Simulation summary

Ruddlesden–Popper KLaTiO$_{4}$
functional: TPSS
cell volume V (14 atoms): 202.0 Å³

Rb$_{2}$K$_{4}$SbBi (space group Amm2, orthorhombic)
functional: MACE-MPA-0+D3(BJ) (machine-learned potential)
cell volume V: 712.0 Å³
number of formula units Z: 2
volume per atom: 44.50 Å³

Ba$_{4}$N$_{2}$FI (space group R$\bar{3}$m, rhombohedral)
functional: DFT-PBEsol
cell volume V (hexagonal axes, Z = 3): 628.4 Å³

HfZrO (space group P2/m, monoclinic)
functional: MACE-MPA-0 (machine-learned potential)
cell volume V (6 atoms): 94.87 Å³

hexagonal Ni$_{2}$In (space group P6$_{3}$/mmc, hexagonal)
functional: DFT (LDA)
cell volume V (6 atoms): 78.51 Å³

ScInAl$_{2}$N$_{4}$ (space group P$\bar{4}$m2, tetragonal)
functional: DFT-r2SCAN
cell volume V: 100.8 Å³
number of formula units Z: 1

Nb$_{2}$CrB$_{2}$ (space group P4/mbm, tetragonal)
functional: DFT-r2SCAN
cell volume V: 114.1 Å³
number of formula units Z: 2
volume per atom: 11.41 Å³

Al3InSe4 (space group Cm)
functional: r2SCAN+D3(BJ)
cell volume V: 414.6 Å³
number of formula units Z: 2

Pt$_{4}$Cu$_{5}$Ag (space group Pmmm, orthorhombic)
functional: DFT-r2SCAN
cell volume V: 136.5 Å³
number of formula units Z: 1
volume per atom: 13.65 Å³

Ag$_{3}$YBr$_{6}$ (space group Fm$\bar{3}$m, cubic)
functional: DFT-r2SCAN
cell volume V (40 atoms): 1316 Å³

V2CrMnSi (space group R3m)
functional: DFT-r2SCAN
cell volume V (hexagonal axes): 185.5 Å³
number of formula units Z: 3

Rb$_{2}$USb$_{2}$S$_{6}$ (space group C2/m, monoclinic)
functional: r2SCAN+rVV10
cell volume V: 651.4 Å³
number of atoms in the cell: 22

ordered Ta$_{0.75}$Nb$_{0.25}$Ru (space group I4/mmm, tetragonal)
functional: DFT-r2SCAN
cell volume V (16 atoms): 253.8 Å³

CsKSrI$_{4}$ (space group I4mm, tetragonal)
functional: r2SCAN+rVV10
cell volume V: 733.3 Å³
number of atoms in the cell: 14
volume per atom: 52.38 Å³

trigonal RbK2ScV2O8 (space group P-3m1)
functional: DFT-r2SCAN
cell volume V: 217.4 Å³
number of formula units Z: 1
volume per atom: 15.53 Å³

ordered Ge$_{0.5}$Si$_{2.5}$C (space group P3m1, trigonal)
functional: TM
cell volume V: 115.9 Å³
number of atoms in the cell: 8